Calculated properties

Within LDA, HfSeH2 (R3m, rhombohedral) is found to have a volume of the conventional unit cell (hexagonal axes) of 135.9 Å³ and a number of atoms in the cell of 12.
Within PET-OMAD-S+D3(BJ) (machine-learned potential), CdZnSe2 (P3m1) is found to have a volume of the conventional unit cell of 97.48 Å³, a number of atoms in the cell of 4 and a volume per atom of 24.37 Å³.
Within PET-OMat-S+D3(BJ) (machine-learned potential), Al4Te2SeS (P3m1, trigonal) is found to have a cell volume of 212.1 Å³ and a number of atoms in the cell of 8.
InGa3N4 (Pmm2) was studied in PBEsol, where its unit cell volume (8 atoms) equals 98.45 Å³.
Within r2SCAN, SnSi6 (C2/m, monoclinic) is found to have a cell volume V (140 atoms) of 3028 Å³.
Within r2SCAN, Ca3Pd6Bi5 (Immm) is found to have a unit cell volume (Z = 2) of 639.5 Å³.
Within PBEsol, Sn4S5Se2Te (Cm) is found to have a unit cell volume of 604.4 Å³ and a number of formula units Z of 2.
Tl2AgI3 (R-3, rhombohedral) was studied in r2SCAN+rVV10, where its unit cell volume (hexagonal axes, Z = 9) equals 1855 Å³.
PdPt3Ge2Si2 (Pm, monoclinic) was studied in PBE, where its unit cell volume equals 128.5 Å³, its number of formula units Z equals 1 and its volume per atom equals 16.07 Å³.
TaTiSi2 (Pmmm, orthorhombic) was studied in PET-OMat-S (machine-learned potential), where its unit cell volume equals 61.20 Å³ and its number of formula units Z equals 1.
Within r2SCAN, AuCr4Se8 (F-43m, cubic) is found to have a cell volume V of 1134 Å³, a number of atoms in the cell of 52 and a volume per atom of 21.81 Å³.
Within r2SCAN, In5Ge (Cmmm) is found to have a unit-cell volume of 305.6 Å³ and a number of formula units Z of 2.
Ag2ClF (P4/mmm, tetragonal) was studied in r2SCAN, where its unit cell volume (4 atoms) equals 72.29 Å³.
Within r2SCAN, VO2F (Cc, monoclinic) is found to have a cell volume V of 194.1 Å³, a number of atoms in the cell of 16 and a volume per atom of 12.13 Å³.
Within PET-OMAD-S+D3(BJ) (machine-learned potential), NaLiBe2As2 (P-3m1) is found to have a cell volume V of 93.91 Å³ and a number of atoms in the cell of 6.
LuHfSn4 (I41md) was studied in r2SCAN, where its unit cell volume (24 atoms) equals 571.2 Å³.
Within r2SCANh, TlAg2PS4 (I-42m, tetragonal) is found to have a unit cell volume of 364.8 Å³ and a number of formula units Z of 2.
Within r2SCAN+rVV10, SnPtO4 (Cmmm, orthorhombic) is found to have a conventional cell volume of 137.0 Å³, a number of atoms in the cell of 12 and a volume per atom of 11.41 Å³.
SrB2O3F2 (P31m) was studied in PBEsol, where its unit cell volume equals 78.63 Å³ and its number of atoms in the cell equals 8.
Within PBE+D3(BJ), stannite Cu2ZnGeSe4 (I-42m) is found to have a unit-cell volume of 350.9 Å³ and a number of formula units Z of 2.
sillenite-type Bi12SiO20 was studied in r2SCAN+D3, where its conventional cell volume (Z = 2) equals 1025 Å³.
Within MACE-MPA-0 (machine-learned potential), Ag2GeSiTe4 (C2, monoclinic) is found to have a volume of the unit cell (16 atoms) of 533.6 Å³.
Ga2Al2AsSb3 (Fmm2, orthorhombic) was studied in PBEsol, where its unit cell volume equals 874.4 Å³ and its number of formula units Z equals 4.
Al17Mo4S32 (P-42m, tetragonal) was studied in r2SCAN, where its volume of the unit cell equals 1070 Å³, its number of atoms in the cell equals 53 and its volume per atom equals 20.18 Å³.